Simulation summary

[HSE06] Bi4Ni4Hf3 [I-42m, no. 121], Te incorporated on the Bi sublattice, Wyckoff position 4c at (0, 0.5, 0) (remark: further charges may be stable): (0/+1) donor level above the valence band = 0.56 eV, (0/+1) donor level below the conduction band = 0.00 eV